DFT results

Calculations on Sr6Ti4IrNbV12O48 [P1] with r2SCAN meta-GGA yield a net magnetic moment of 0.00 μB/formula unit.
With r2SCAN meta-GGA, we obtain for rhombohedral BiCdO3 [R3] a total spin moment of 0.00 μB/formula unit.
With GGA-PBEsol, we obtain for MgRu2 [Fd-3m] (remark: another spin order may be lower) a total magnetic moment of 0.86 μB per formula unit.
Calculations on monoclinic In2Ge2Te5 [Pm] with r2SCAN+rVV10 yield a magnetic moment of 0.00 μB/formula unit.
Calculations on rhombohedral BiNbS2 [R3m] with r2SCAN meta-GGA yield a total spin moment of 0.00 μB per formula unit.
With GGA-PBE, we obtain for perovskite RbPdF3 a total spin moment per formula unit of 0.00 μB.
Calculations on trigonal VSnS2Se2 [P3m1] with r2SCAN+rVV10 (remark: another spin order may be lower) yield a total magnetization per formula unit of 1.03 Bohr magnetons.
With r2SCAN meta-GGA, we obtain for Y2PdSb2 [P-4m2] a total magnetic moment per formula unit of 0.00 μB.
Calculations on tetragonal CrW5Pt2 [P-4m2] with GGA-PBEsol (remark: another spin order may be lower) yield a net moment per formula unit of 0.77 μB.
With r2SCAN+rVV10, we obtain for Sn3Ta2O6 [P63/mcm] a total spin moment of 0.00 μB/formula unit.
With r2SCAN meta-GGA, we obtain for orthorhombic SmRuC2 [Cmcm] (remark: 4f moments left out; the magnetic order is undecided) a net magnetisation of 0.00 μB per formula unit.
Calculations on tetragonal CoZn2Si [P4/nmm] with r2SCAN meta-GGA yield a magnetic moment of 0.00 μB per formula unit.
Calculations on triclinic Fe3Pt2Ni2 [P-1] with r2SCAN meta-GGA (remark: another spin order may be lower) yield a net magnetic moment of 11.24 μB/formula unit.
With r2SCAN meta-GGA, we obtain for hexagonal TaNbC2 [P-6m2] a magnetic moment of 0.00 μB per formula unit.
With GGA-PBEsol, we obtain for cubic Ce3Ru2ZnN [Fd-3m] a magnetic moment of 0.00 μB/formula unit.
With r2SCANh, we obtain for CaAlB3O7 [Cmme] a magnetic moment of 0.00 μB per formula unit.
Calculations on Ba2CuCoN2 [P21/c] with r2SCAN meta-GGA (remark: the magnetic order is undecided) yield a magnetic moment of 0.00 μB/formula unit.
Calculations on monoclinic FeCoPd4 [Cm] with r2SCAN meta-GGA (remark: another spin order may be lower) yield a magnetic moment of 6.55 μB/formula unit.
Calculations on monoclinic K3Nb2Cl15 [C2] with r2SCAN+rVV10 yield a magnetic moment of 0.00 μB per formula unit.
Calculations on tetragonal NaScMn2O6 [I-42m] with GGA-PBE (remark: not the ground state) yield a total spin moment of 6.0 μB per formula unit.
With r2SCAN meta-GGA, we obtain for BaCdSb [C2/m] a total spin moment of 0.00 μB/formula unit.
Calculations on tetragonal EuRhAl4Ge2 [P4/mmm] with GGA-PBEsol (remark: another spin order may be lower) yield a total spin moment of 6.85 μB/formula unit.
With AM05, we obtain for tetragonal La2NiTiO6 [P4/mmm] (remark: doubtful) a magnetic moment per formula unit of 0.06 μB.
Calculations on Zn2Ni9O13 [C2/m] with r2SCAN+U yield a total spin moment per formula unit of 0.59 μB.